With r2SCAN+rVV10 shifted to the HSE06 gap, we obtain for Cl6KTlZn (P312, #149) an energy at which direct absorption first reaches 1 per micrometre of 3.78 eV, a calculated onset energy in excess of the band gap E_g of 0.14 eV, an energy at which direct absorption first reaches 10 per micrometre of 4.14 eV, an absorption coefficient at 589 nm from direct transitions of 0.00 per μm and an ideal PCE at 0.5 μm absorber thickness (direct transitions only) of 0.4 %.